{"compound": "Y3Pd3Al8", "space_group": "C2/m", "method": "r²SCAN", "hull distance [meV/atom]": 48, "atomization energy per atom [eV/atom]": 4.55, "Fermi-level density of states [per eV per atom]": 0.32, "γ_bare [mJ/(mol K²)]": 10.6, "crystal density [g cm⁻³]": 5.17}
{"compound": "LaMg9Ag3", "space_group": "C2/m", "method": "r²SCAN", "hull distance [meV/atom]": 0.0, "atomization energy per atom [eV/atom]": 2.32, "Fermi-level density of states [per eV per atom]": 0.47, "γ_bare [mJ/(mol K²)]": 14.3, "crystal density [g cm⁻³]": 3.99}
{"compound": "Mg2Rh5B4", "space_group": "Fmmm", "method": "r²SCAN", "hull distance [meV/atom]": 62, "atomization energy per atom [eV/atom]": 5.49, "Fermi-level density of states [per eV per atom]": 0.38, "γ_bare [mJ/(mol K²)]": 9.9, "crystal density [g cm⁻³]": 7.14}
{"compound": "CaYCu4", "space_group": "Imm2", "method": "r²SCAN", "hull distance [meV/atom]": 22, "atomization energy per atom [eV/atom]": 3.79, "Fermi-level density of states [per eV per atom]": 0.52, "γ_bare [mJ/(mol K²)]": 7.38, "crystal density [g cm⁻³]": 5.92}
{"compound": "Pd2PtCu", "space_group": "Cmcm", "method": "r²SCAN", "hull distance [meV/atom]": 42, "atomization energy per atom [eV/atom]": 4.50, "Fermi-level density of states [per eV per atom]": 1.25, "γ_bare [mJ/(mol K²)]": 11.80, "crystal density [g cm⁻³]": 13.71, "spin-orbit-corrected formation energy per atom [eV/atom]": -0.064}
{"compound": "Pd5Au5Zn2", "space_group": "C2/m", "method": "r²SCAN", "hull distance [meV/atom]": 38, "atomization energy per atom [eV/atom]": 3.64, "Fermi-level density of states [per eV per atom]": 0.30, "γ_bare [mJ/(mol K²)]": 8.5, "crystal density [g cm⁻³]": 14.52, "spin-orbit-corrected formation energy per atom [eV/atom]": -0.266}
{"compound": "Ca5Ag2", "space_group": "C2/c", "method": "r²SCAN", "hull distance [meV/atom]": 2, "atomization energy per atom [eV/atom]": 2.51, "Fermi-level density of states [per eV per atom]": 0.82, "γ_bare [mJ/(mol K²)]": 13.58, "crystal density [g cm⁻³]": 2.96}
{"compound": "La2Zn3InAl4", "space_group": "P-4m2", "method": "r²SCAN", "hull distance [meV/atom]": 24, "atomization energy per atom [eV/atom]": 3.38, "Fermi-level density of states [per eV per atom]": 0.24, "γ_bare [mJ/(mol K²)]": 5.6, "crystal density [g cm⁻³]": 5.57}
{"compound": "Nb2MoGa2", "space_group": "P4/mbm", "method": "r²SCAN", "hull distance [meV/atom]": 32, "atomization energy per atom [eV/atom]": 5.17, "Fermi-level density of states [per eV per atom]": 0.32, "γ_bare [mJ/(mol K²)]": 3.75, "crystal density [g cm⁻³]": 8.66}
{"compound": "ZrAuZnSn", "space_group": "Pmmm", "method": "r²SCAN", "hull distance [meV/atom]": 23, "atomization energy per atom [eV/atom]": 3.88, "Fermi-level density of states [per eV per atom]": 0.32, "γ_bare [mJ/(mol K²)]": 3.04, "crystal density [g cm⁻³]": 10.35, "spin-orbit-corrected formation energy per atom [eV/atom]": -0.428}
{"compound": "YPt7Sb2", "space_group": "I4/mmm", "method": "r²SCAN", "hull distance [meV/atom]": 12, "atomization energy per atom [eV/atom]": 5.53, "Fermi-level density of states [per eV per atom]": 0.27, "γ_bare [mJ/(mol K²)]": 6.4, "crystal density [g cm⁻³]": 15.24, "spin-orbit-corrected formation energy per atom [eV/atom]": -0.581}
{"compound": "La4Ag2Au5", "space_group": "P2/m", "method": "r²SCAN", "hull distance [meV/atom]": 63, "atomization energy per atom [eV/atom]": 4.20, "Fermi-level density of states [per eV per atom]": 0.67, "γ_bare [mJ/(mol K²)]": 17.4, "crystal density [g cm⁻³]": 10.41, "spin-orbit-corrected formation energy per atom [eV/atom]": -0.704}
{"compound": "NbIr2Zn", "space_group": "I4/mmm", "method": "r²SCAN", "hull distance [meV/atom]": 0.0, "atomization energy per atom [eV/atom]": 6.11, "Fermi-level density of states [per eV per atom]": 0.31, "γ_bare [mJ/(mol K²)]": 2.96, "crystal density [g cm⁻³]": 15.17, "spin-orbit-corrected formation energy per atom [eV/atom]": -0.557}
{"compound": "LaRh5", "space_group": "Imma", "method": "r²SCAN", "hull distance [meV/atom]": 26, "atomization energy per atom [eV/atom]": 5.53, "Fermi-level density of states [per eV per atom]": 1.16, "γ_bare [mJ/(mol K²)]": 16.50, "crystal density [g cm⁻³]": 10.45}
{"compound": "La4Sn2O", "space_group": "I4/mmm", "method": "r²SCAN", "hull distance [meV/atom]": 34, "atomization energy per atom [eV/atom]": 5.07, "Fermi-level density of states [per eV per atom]": 0.47, "γ_bare [mJ/(mol K²)]": 7.70, "crystal density [g cm⁻³]": 6.39, "spin-orbit-corrected formation energy per atom [eV/atom]": -1.490}
{"compound": "Mg4Au2Zn", "space_group": "R-3m", "method": "r²SCAN", "hull distance [meV/atom]": 25, "atomization energy per atom [eV/atom]": 2.60, "Fermi-level density of states [per eV per atom]": 0.28, "γ_bare [mJ/(mol K²)]": 4.69, "crystal density [g cm⁻³]": 6.96, "spin-orbit-corrected formation energy per atom [eV/atom]": -0.444}
{"compound": "BiP2O7", "space_group": "P21/c", "method": "r²SCAN", "hull distance [meV/atom]": 116, "atomization energy per atom [eV/atom]": 4.83, "Fermi-level density of states [per eV per atom]": 0.20, "γ_bare [mJ/(mol K²)]": 4.6, "crystal density [g cm⁻³]": 4.31, "spin-orbit-corrected formation energy per atom [eV/atom]": -1.875}
{"compound": "SrIrP", "space_group": "P213", "method": "r²SCAN", "hull distance [meV/atom]": 0.0, "atomization energy per atom [eV/atom]": 5.23, "Fermi-level density of states [per eV per atom]": 0.21, "γ_bare [mJ/(mol K²)]": 1.47, "crystal density [g cm⁻³]": 8.10, "spin-orbit-corrected formation energy per atom [eV/atom]": -1.108}
{"compound": "Ti4Ta2Zn3C3", "space_group": "C2/c", "method": "r²SCAN", "hull distance [meV/atom]": 75, "atomization energy per atom [eV/atom]": 5.74, "Fermi-level density of states [per eV per atom]": 0.42, "γ_bare [mJ/(mol K²)]": 12.0, "crystal density [g cm⁻³]": 7.81, "spin-orbit-corrected formation energy per atom [eV/atom]": -0.583}
{"compound": "Sr2PdSi", "space_group": "Amm2", "method": "r²SCAN", "hull distance [meV/atom]": 37, "atomization energy per atom [eV/atom]": 3.69, "Fermi-level density of states [per eV per atom]": 0.53, "γ_bare [mJ/(mol K²)]": 4.96, "crystal density [g cm⁻³]": 4.50}
{"compound": "La4SiTe3", "space_group": "I4/mmm", "method": "r²SCAN+rVV10", "hull distance [meV/atom]": 27, "atomization energy per atom [eV/atom]": 5.28, "Fermi-level density of states [per eV per atom]": 0.44, "γ_bare [mJ/(mol K²)]": 8.40, "crystal density [g cm⁻³]": 6.08, "spin-orbit-corrected formation energy per atom [eV/atom]": -1.621}
{"compound": "MgAgBi", "space_group": "F-43m", "method": "r²SCAN+rVV10", "hull distance [meV/atom]": 43, "atomization energy per atom [eV/atom]": 2.64, "Fermi-level density of states [per eV per atom]": 0.17, "γ_bare [mJ/(mol K²)]": 1.20, "crystal density [g cm⁻³]": 7.73, "spin-orbit-corrected formation energy per atom [eV/atom]": -0.113}
{"compound": "Ir2TaAl", "space_group": "I4/mmm", "method": "r²SCAN", "hull distance [meV/atom]": 64, "atomization energy per atom [eV/atom]": 7.29, "Fermi-level density of states [per eV per atom]": 0.18, "γ_bare [mJ/(mol K²)]": 1.72, "crystal density [g cm⁻³]": 16.42, "spin-orbit-corrected formation energy per atom [eV/atom]": -0.832}
{"compound": "Ba2Ag3AuZn4", "space_group": "P-4m2", "method": "r²SCAN", "hull distance [meV/atom]": 55, "atomization energy per atom [eV/atom]": 2.48, "Fermi-level density of states [per eV per atom]": 0.42, "γ_bare [mJ/(mol K²)]": 9.8, "crystal density [g cm⁻³]": 7.60, "spin-orbit-corrected formation energy per atom [eV/atom]": -0.281}